Q: What does DFT-PBEsol give for MoCs3O8 in I-42m, tetragonal?
A: The cell volume V (Z = 2) is 443.2 Å³.

Q: What does SevenNet-0 (machine-learned potential) give for MgSiO3 in C2/m, monoclinic?
A: The unit-cell volume (Z = 4) is 207.4 Å³.

Q: What does DFT-r2SCAN give for HfAg4Zn in F-43m?
A: The cell volume is 433.5 Å³ and the number of atoms in the cell is 24.

Q: What does DFT-PBEsol give for CuRuY in Imma, orthorhombic?
A: The unit cell volume (12 atoms) is 198.5 Å³.

Task: estimate the r2SCAN+rVV10 result for La3Sb2S in P-3m1.
Answer: unit cell volume (6 atoms) 188.6 Å³ and volume per atom 31.44 Å³

Task: estimate the DFT-PBEsol result for Zn3PbSe2Te2 in Cm, monoclinic.
Answer: unit cell volume 454.4 Å³ and number of atoms in the cell 16

Task: estimate the DFT-r2SCAN result for ScPd6Sb in P4/mmm.
Answer: unit-cell volume (Z = 1) 127.3 Å³

Q: What does DFT-r2SCAN give for Ba2NiO4 in I4/mmm?
A: The volume of the conventional unit cell is 203.7 Å³ and the number of atoms in the cell is 14.

Task: estimate the DFT-PBEsol result for RhRuSrSi2 in I-4m2, tetragonal.
Answer: conventional cell volume (10 atoms) 176.0 Å³ and volume per atom 17.60 Å³

Q: What does DFT-r2SCAN give for CdPb2SrF8 in Pmmm, orthorhombic?
A: The unit cell volume is 190.4 Å³ and the number of formula units Z is 1.

Task: estimate the DFT-PBE result for Zn4Ni4La3 in Immm, orthorhombic.
Answer: unit cell volume (Z = 2) 414.3 Å³

Task: estimate the r2SCAN-L result for Cu2Yb in Fd-3m, cubic.
Answer: unit cell volume (Z = 8) 390.6 Å³

Task: estimate the DFT (LDA) result for OsSb2 in Pnnm.
Answer: unit cell volume (6 atoms) 124.2 Å³ and volume per atom 20.70 Å³

Task: estimate the rigid-ion Morse (force field) result for Ge3SnO8 in C2/m, monoclinic.
Answer: unit cell volume 240.0 Å³ and number of formula units Z 2

Task: estimate the DFT-PBE result for C11b NbSi2.
Answer: cell volume V (6 atoms) 89.03 Å³

Q: What does MACE-MPA-0 (machine-learned potential) give for Pd2CoMn in Pmmm, orthorhombic?
A: The volume of the conventional unit cell (Z = 1) is 57.07 Å³ and the volume per atom is 14.27 Å³.

Q: What does DFT-r2SCAN give for Ra3Ga3NbSi2O14 in P1?
A: The unit-cell volume (23 atoms) is 342.0 Å³ and the volume per atom is 14.87 Å³.

Q: What does DFT (LDA) give for Mg3STe2 in Imm2, orthorhombic?
A: The unit cell volume (12 atoms) is 342.0 Å³.

Task: estimate the PET-OMat-S (machine-learned potential) result for Ga4AuCuLa6 in I4/mmm, tetragonal.
Answer: unit cell volume (24 atoms) 637.1 Å³

Q: What does DFT (LDA) give for ScGe2SbTe5 in P3m1?
A: The volume of the conventional unit cell is 250.2 Å³ and the number of formula units Z is 1.

Q: What does DFT-r2SCAN give for In2IrSm in Cmcm, orthorhombic?
A: The unit cell volume (Z = 4) is 357.4 Å³ and the volume per atom is 22.34 Å³.

Q: What does r2SCAN+rVV10 give for InGeSe in R-3m, rhombohedral?
A: The cell volume (hexagonal axes) is 490.9 Å³ and the number of atoms in the cell is 18.

Q: What does rMS-RPBEl give for LuCu2 in Fd-3m?
A: The unit-cell volume (24 atoms) is 384.4 Å³ and the volume per atom is 16.02 Å³.

Q: What does HSEsol give for GaKC in P6_3/mmc, hexagonal?
A: The conventional cell volume (Z = 2) is 105.4 Å³.

Q: What does LAK give for SrLiP in P-6m2, hexagonal?
A: The cell volume V is 68.10 Å³, the number of atoms in the cell is 3 and the volume per atom is 22.70 Å³.

Task: estimate the PET-OMAD-S (machine-learned potential) result for Ga2PBi in I-42d, tetragonal.
Answer: unit cell volume 399.5 Å³ and number of atoms in the cell 16

Task: estimate the DFT-r2SCAN result for ScF3 in P4/mbm, tetragonal.
Answer: volume of the unit cell (Z = 2) 129.9 Å³

Task: estimate the EAM (force field) result for Al2AgNi in R3m, rhombohedral (remark: doubtful: it relaxed to a cell whose proportions differ from the given one's by over 8%).
Answer: conventional cell volume (hexagonal axes, 12 atoms) 186.1 Å³

Task: estimate the r2SCAN+rVV10 result for HfTe in P4/nmm, tetragonal.
Answer: volume of the conventional unit cell (4 atoms) 98.96 Å³ and volume per atom 24.74 Å³

Task: estimate the DFT-PBEsol result for Pd2V in Immm, orthorhombic.
Answer: conventional cell volume (Z = 2) 83.10 Å³

Q: What does DFT-r2SCAN give for orthorhombic NiGe?
A: The unit cell volume (Z = 4) is 106.3 Å³.

Q: What does DFT-HSE06 give for C14H18Br2At2N2 in P-1, triclinic?
A: The unit cell volume (38 atoms) is 580.4 Å³.